{"compound": "Si5C4Ge", "space_group": "P1", "method": "PET-OMat-S (machine-learned potential)", "unit-cell volume [Å³]": 125.1, "number of formula units Z": 1, "volume per atom [Å³]": 12.51}
{"compound": "In2AlAsSb2", "space_group": "I-4m2", "method": "PET-MAD-S 1.6 (machine-learned potential)", "conventional cell volume (12 atoms) [Å³]": 370.7}
{"compound": "Na6ZnSb2", "space_group": "C2/m", "method": "PET-MAD-S 1.6 (machine-learned potential)", "cell volume V (Z = 2) [Å³]": 497.3}
{"compound": "MgPd2Cu", "space_group": "P4/mmm", "method": "PET-OMAD-S (machine-learned potential)", "remark": "doubtful: it relaxed to a cell whose proportions differ from the given one's by over 8%", "unit-cell volume [Å³]": 56.24, "number of atoms in the cell": 4}
{"compound": "NiAs-type TiS", "method": "DFT-PBE", "unit cell volume (4 atoms) [Å³]": 59.44}
{"compound": "RbKPdBr4", "space_group": "Pmmm", "method": "DFT-r2SCAN", "unit cell volume [Å³]": 251.1, "number of atoms in the cell": 7, "volume per atom [Å³]": 35.87}
{"compound": "NaGa3", "space_group": "Fm-3m", "method": "DFT-PBE", "cell volume [Å³]": 321.5, "number of formula units Z": 4}
{"compound": "KLiFeCl5", "space_group": "C2/c", "method": "r2SCAN+U+rVV10", "unit-cell volume [Å³]": 823.4, "number of formula units Z": 4}
{"compound": "chalcopyrite CuGaTe2", "method": "HSEsol", "unit cell volume [Å³]": 426.6, "number of atoms in the cell": 16}
{"compound": "CsPbBr3", "space_group": "I4/mcm", "method": "DFT (LDA)", "unit cell volume (20 atoms) [Å³]": 739.8, "volume per atom [Å³]": 36.99}
{"compound": "Li2NbBiO6", "space_group": "R3", "method": "optB88-vdW", "conventional cell volume (hexagonal axes) [Å³]": 359.2, "number of formula units Z": 3}
{"compound": "HfVNb2N4", "space_group": "P2/m", "method": "SevenNet-0 (machine-learned potential)", "volume of the unit cell [Å³]": 85.21, "number of formula units Z": 1, "volume per atom [Å³]": 10.65}